Calculated properties

Mn4(PO4)3 (space group P-1)
functional: r2SCAN+U shifted to the HSE06 gap
calculated offset of the absorption onset above the band gap: 0.01 eV
direct absorption onset at α = 10 μm⁻¹: 2.05 eV
α_direct at λ = 589 nm: 14 per μm
ideal PCE at 0.5 μm absorber thickness (direct transitions only): 20.0 %

As2S6Sn3 (space group P-3)
functional: r2SCAN+rVV10
ab-plane effective electron mass: 0.55 mₑ
effective electron mass in the c direction: 0.50 mₑ

FeFrP (space group C2/m)
functional: r2SCAN+rVV10
density of states at the Fermi level with spin-orbit coupling: 0.57 per eV per atom

Al3As2CuSe2 (space group P-4m2)
functional: r2SCAN
one-dimensional root-mean-square displacement of selenium at 0 K: 4.2 pm
one-dimensional root-mean-square displacement of selenium at 300 K: 9.3 pm

BiCuW2O8 (space group P-1)
functional: r2SCAN + SOC
remark: The undoped crystal's own electrons and holes change the coefficient by 10 μV/K or more up to 10¹⁸ per cm³ at 600 K and up to 10¹⁹ at 900 K, and the second set's often at heavier doping and lower temperature too. Those values, of which some even have their sign reversed, hang on the gap, and on giving electrons and holes the same relaxation time. r2SCAN usually makes a gap too narrow. HSE06 gives these bands a gap of 1.81 eV; The holes are so heavy that they may hop rather than move in bands, which the calculation assumes
electrical conductivity per relaxation time σ/τ of the undoped material in its most conductive direction at 600 K: 0.0036 ×10¹⁸ per Ω m s
electrical conductivity per relaxation time σ/τ of the undoped material in its most conductive direction at 900 K: 0.11 ×10¹⁸ per Ω m s
undoped electrical conductivity over relaxation time along the second principal axis at 600 K: 0.00094 ×10¹⁸ per Ω m s
undoped electrical conductivity over relaxation time along the second principal axis at 900 K: 0.029 ×10¹⁸ per Ω m s
smallest principal value of intrinsic σ/τ at 600 K: 0.00079 ×10¹⁸ per Ω m s
smallest principal value of intrinsic σ/τ at 900 K: 0.024 ×10¹⁸ per Ω m s

CrInMgS4 (space group Imma)
functional: r2SCAN
mean net atomic charge of Mg from Bader analysis: 1.68 e
mean net atomic charge of In from Bader analysis: 1.47 e
mean net atomic charge of Cr from Bader analysis: 1.46 e
mean net atomic charge of S from Bader analysis: -1.15 e

AlBiO6Pb2 (space group I4/m)
functional: PBEsol
E_f: -1.51 eV per atom

As2In4NP (space group P-42m)
functional: PET-MAD-S 1.6 (machine-learned potential)
Voigt–Reuss–Hill shear modulus: 28.88 GPa
E_VRH: 76.46 GPa
second-order elastic constant C11: 97.06 GPa
second-order elastic constant C12: 60.01 GPa
second-order elastic constant C13: 59.26 GPa
second-order elastic constant C33: 99.34 GPa

BCuSSe (space group Cc)
functional: r2SCAN
crystallographic density D_x: 4.99 g/cc
decomposition energy (negative if stable): 35 meV/atom
E_coh per atom: 4.19 eV per atom

La2SiO4Se (space group Pbcm), Si vacancy, in the growth that favours it most
functional: r2SCAN with HSE06 band edges
remark: further charges may be stable
formation energy at the VBM for charge state 0: 3.57 eV
formation energy at the VBM for charge state -3: 4.00 eV
formation energy at the VBM for charge state -4: 4.96 eV

BiCdSb7Zn3 (space group P21), temperature: 600, bands: hse06, carriers: electrons, doping: 19
functional: strained cells' levels (r2SCAN, without spin-orbit coupling)
electron DP constant: 1.5 eV

BaLiO4P (space group P31c), 300 K
functional: r2SCAN
a-axis κ_ph within one 100 nm crystallite: 0.75 W/m·K
grain-interior phonon thermal conductivity parallel to b at 100 nm grain size: 0.75 W/m·K
phonon thermal conductivity in the c direction inside one 100 nm grain: 1.1 W/m·K

BiCuSn (space group P63mc)
functional: HSE06
lowest zone-centre optic mode frequency (negative when imaginary): 31.19 cm⁻¹

PS4Se3Y8 (space group R-3m)
functional: r2SCAN
bulk modulus B: 90 GPa

O12OsPu3Rb2 (space group P-1)
functional: r2SCAN+U
EFG tensor eigenvalue V_zz for Rb: 4.81 ×10²¹ V/m²
(V_xx − V_yy)/V_zz at the Rb site: 0.61
Rb quadrupolar coupling magnitude: 15.5 MHz
highest Rb NQR frequency: 8.22 MHz

amorphous Hf58Y20Nb16Zr6 oxide
functional: r2SCAN+rVV10
remark: a learned potential made the glass; this method failed its lab check; its conductivities tend to be low
Allen-Feldman thermal conductivity at 600 K: 1.02 W/m·K

HfMgS6Sc2 (space group R3)
functional: r2SCAN
effective mass of electrons: 1.40 mₑ

NaP15 (space group P-1), Ge-for-P substitution, Wyckoff site 2i, x = 0.34, y = 0.69, z = 0.93
functional: DD-RSH-CAM
(0/1+) charge transition level above the VBM: 0.53 eV
(0/1+) charge transition level below the CBM: 1.66 eV
(1-/0) charge transition level above the VBM: 0.92 eV
(1-/0) charge transition level below the CBM: 1.27 eV

LaAg8Se6 (space group R-3)
functional: r2SCAN
nearest-neighbour bond length d(Ag–Se): 2.60 Å
nearest-neighbour bond length d(La–Se): 3.03 Å

CdS5Sr2Zr (space group Cmc21)
functional: r2SCAN
energy separation between the two highest valence bands: 0.03 eV

Mg2Na2O6W (space group C2/m)
functional: r2SCAN + SOC
magnitude of the valence-band spin splitting: 0.00 meV
coefficient α of the SOC-induced valence-band spin splitting: 0.00 eV Å
spin-orbit-induced spin splitting in the conduction band: 0.00 meV
CB spin-splitting coefficient α: 0.00 eV Å

Pu5Ru3 (space group I4/mcm)
functional: r2SCAN
450 nm reflectance: 56 %
550 nm reflectance: 59 %
633 nm reflectance: 62 %
650 nm reflectance: 62 %

Bi4O9Y2 (space group C2/m)
functional: PBEsol
volume: 15.2 A^3/atom

OZr3 (space group R32), (0001) surface plane, outermost layer 3 Zr, subsurface O
functional: r2SCAN
work function: 4.29 eV